DFT results

Task: estimate the DFT-PBEsol result for TiGeSi2N4O2 in P1.
Answer: conventional cell volume 132.8 Å³ and number of formula units Z 1

Task: estimate the DFT-PBEsol result for Ca2IrO3 in Immm, #71.
Answer: unit-cell volume 153.7 Å³ and number of atoms in the cell 12

Task: estimate the SevenNet-l3i5 (machine-learned potential) result for MgSc3O in Pm-3m, #221.
Answer: unit-cell volume (5 atoms) 90.22 Å³ and volume per atom 18.04 Å³

Q: What does DFT-r2SCAN give for HfV(PO4)3 in R-3, #148?
A: The unit-cell volume (hexagonal axes, 102 atoms) is 1395 Å³.

Q: What does DFT-r2SCAN give for B8P5Sb3 in Pm, #6?
A: The volume of the unit cell (16 atoms) is 222.2 Å³.

Task: estimate the PET-MAD-S 1.6 (machine-learned potential) result for TaNb2Si2 in P4/mbm, #127.
Answer: cell volume V 157.7 Å³, number of formula units Z 2 and volume per atom 15.77 Å³

Task: estimate the HSE06+D3 result for LiGeN in R3m, #160.
Answer: unit cell volume (hexagonal axes, 9 atoms) 107.7 Å³ and volume per atom 11.97 Å³

Task: estimate the DFT-r2SCAN result for MgAl2GeN4 in I-42m, #121.
Answer: unit cell volume (Z = 2) 176.6 Å³

Task: estimate the PET-OMAD-S (machine-learned potential) result for Ti2NbMo5 in I4/mmm.
Answer: unit-cell volume 248.1 Å³ and number of formula units Z 2

Task: estimate the DFT-r2SCAN result for ZnFeO4 in P2/c, #13.
Answer: volume of the conventional unit cell (12 atoms) 117.4 Å³ and volume per atom 9.780 Å³

Task: estimate the PET-OMAD-S (machine-learned potential) result for GaAlNSb in P2/m, #10.
Answer: cell volume V (Z = 2) 167.8 Å³ and volume per atom 20.98 Å³

Task: estimate the DFT-HSE06 result for ZrTaRu2 in P4/mmm, #123.
Answer: cell volume 65.48 Å³ and number of atoms in the cell 4